According to DFT (r2SCAN), CdMg5O6 [C2/m] has a dω_max/dP of 4.8 cm-1/GPa, a mode Grüneisen parameter γ of the highest optical phonon of 1.30, a smallest Gruneisen parameter of phonon modes at 50 cm-1 and above of 1.1 and an incompressibility of 161 GPa. According to r2SCAN with HSE06 band edges, Ca vacancy in CaF2 [Fm-3m] has a 0–0 transition energy for electron capture starting from charge state -1 of 7.52 eV, a relaxation energy for electron capture in charge state -1 of 2.99 eV, an average phonon energy for electron capture in charge state -1 of 46 meV, a lower limit on the Huang–Rhys factor for electron capture by a center of charge -1 of 64.3, a classical barrier for nonradiative electron capture in the -1 charge state of 1.72 eV and a PL band maximum ħω_max for radiative capture of a CBM electron in charge state -1 of 4.53 eV. At the DFT (r2SCAN) level, MgScZr2 [P4mm] shows a modulus of rigidity (G) of 29.0 GPa, a modulus of elasticity in tension of 75.9 GPa, a transverse contraction ratio of 0.31, a D_calc of 4.48 g cm⁻³, a bulk modulus −V(∂P/∂V) of 66.6 GPa and a Ranganathan–Ostoja-Starzewski anisotropy index of 2.4. According to r2SCAN+U and HSE06, Ca6Ni5O15 [P21] (remark: signs depend on the cell's orientation) has a piezoelectric modulus e34 of -0.04 C/m² and a piezoelectric modulus e36 of 0.00 C/m². At the r2SCAN+rVV10 level, Ga(001) on top of hexagonal BN(0001) shows a shortest nearest-neighbor distance across the interface of 3.35 Å and an interfacial dipole of 0.546 eV. According to DFT (r2SCAN), hexagonal Laves phase Os2Tm has a ρ × λ (worst axis) of 14.9 ×10⁻¹⁶ Ω m². According to DFT (r2SCAN), Au2Co3Ta4 [I4/mmm] has a D_calc of 15.57 g cm⁻³, a formation energy ΔEcp relative to the most competing phases of 114 meV/atom, an atomisation energy per atom of 5.93 eV/atom and a N(EF) of 0.83 per eV per atom. According to DFT (r2SCAN), NaLi4Ag3F12 [Im-3] has a net magnetization of 0.11 T and a spin polarization ratio at the Fermi level of 100 %.